First-principles data

1. LaNpN2Te (space group Cmcm): r2SCAN meta-GGA energy above hull 0.0 meV/atom, cohesive energy 5.71 eV/atom, density 8.28 g/cm³, formation energy with spin-orbit coupling -1.701 eV/atom
2. Li2NiBr4 (space group Cmmm): r2SCAN+U energy above hull 9 meV/atom, density 4.11 g/cm³